Calculated properties

Ag₂Ga₂SeS₃ (C2)
functional: r²SCAN + SOC
undoped conductivity over relaxation time (best conducting, 900 K): 0.0016 ×10¹⁸ per Ω m s
undoped conductivity over relaxation time (second, 900 K): 0.0014 ×10¹⁸ per Ω m s
undoped conductivity over relaxation time (third, 900 K): 0.0014 ×10¹⁸ per Ω m s

SrGeO₄H₂ (I4̄2d)
functional: r2SCAN
remark: signs depend on the cell's orientation
second-harmonic coefficient (d14): -0.58 pm/V

copper vanadium oxide CuV₂O₅ (Pnma)
functional: r2SCAN
density: 4.38 g/cm³
energy above competing phases: 17 meV/atom
cohesive energy: 5.61 eV/atom

silver tantalum oxide Ag₂Ta₄O₁₁ (R3̄c), neutral v_Ta defect, Ta-rich growth, Wyckoff site 6b at x = 0, y = 0, z = 0
functional: r2SCAN
unrelaxed formation energy: 19.50 eV

MnPO₄·H₂O (C2/c), (1 1 1) face, terminated by O over O
functional: r²SCAN+U
outer atoms move out from slab middle (O): -0.07 Å

nickel platinum oxide NiPt₁₂O₁₆ (P1̄)
functional: r²SCAN+U
states at Fermi level with spin-orbit coupling: 0.33 per eV per atom

α-quartz GeO2 (P3121), +0.8% uniaxial strain along [1-100]
functional: r2SCAN
calculated smallest direct gap: 4.260 eV
experimental value: unstrained GeO2 (hexagonal, quartz type, P3121): band gap = 6.6 eV

Y-Co-Al compound Y₃CoAl₃ (C2/m)
functional: r2SCAN
largest spin moment within a sphere: 1.21 μB